Compound & Symmetry & Method & Remark & Magnetic moment per formula unit [μB] \\
\hline
BaMnPF & P4/nmm & DFT-LDA & other calculations of this phase find no net moment & 3.60 \\
TiInTl$_{3}$GeO$_{10}$ & Pm, No. 6 & HSE06 hybrid DFT & - & 0.00 \\
W$_{3}$Zn$_{2}$O$_{8}$ & P6$_{3}$mc, No. 186 & r²SCAN+U & - & 0.00 \\
PdMg$_{2}$Li$_{3}$O$_{6}$ & C2/m, No. 12 & r2SCAN meta-GGA & - & 1.00 \\
chromium germanium carbide MAX phase & - & HSE06+D3 & in its own antiferromagnetic order & 0.00 \\
InBi$_{2}$Te$_{4}$ & R-3m, No. 166 & vdW-DF-cx & - & 0.00 \\
Ni$_{4}$P$_{3}$S$_{5}$ & R3, No. 146 & r2SCAN meta-GGA & - & 1.11 \\
Mn2CuBe6 & P-3m1 & r2SCAN meta-GGA & - & 0.00 \\
BiNa$_{2}$F$_{5}$ & Cm, No. 8 & r2SCAN meta-GGA & - & 0.00 \\
SnFe$_{2}$NiO$_{6}$ & Pnnm, No. 58 & r²SCAN+U & - & 0.00 \\
Co$_{3}$Ti$_{3}$Ge$_{2}$Si & P-62m, No. 189 & MS2 & another spin order may be lower & 1.31 \\
Sr8Ca15ScSb16 & Cm & HSEsol & - & 1.00 \\